DFT results

At the DFT (r2SCAN) level, Hf3Ni4Ge2Si2 (space group Immm, orthorhombic) shows a compression modulus of 181 GPa.
At the PET-MAD-S 1.6 (machine-learned potential) level, MgCdSi2As4 (space group Ama2, orthorhombic) shows a compression modulus of 58 GPa.
According to DFT (r2SCAN), Ba2HfO4 (space group I4/mmm, tetragonal) has a compression modulus of 120 GPa.
At the DFT (r2SCAN) level, Pt9CuAl2 (space group P4/mmm, tetragonal) shows a compression modulus of 246 GPa.
According to PET-OMat-S+D3(BJ) (machine-learned potential), BaCaPH (space group P63mc, hexagonal) has a compression modulus of 34 GPa.
According to optB88-vdW, BaMg5P4 (space group P-3m1, trigonal) has a compression modulus of 58 GPa.
At the r²SCAN+rVV10 level, In7Se10 (space group R32, rhombohedral) shows a compression modulus of 22 GPa.
At the DFT (r2SCAN) level, Sr4MgZn3 (space group P4/mmm) shows a compression modulus of 25 GPa.